{"compound": "CaGe(BO3)2", "space_group": "R-3", "method": "r²SCAN", "electron mass (in the ab plane) [m_e]": 1.0, "electron mass (along c) [m_e]": 3.9}
{"compound": "ordered K0.5Na0.5GaH4", "space_group": "R-3m", "method": "r²SCAN", "electron mass (in the ab plane) [m_e]": 0.35, "electron mass (along c) [m_e]": 1.2}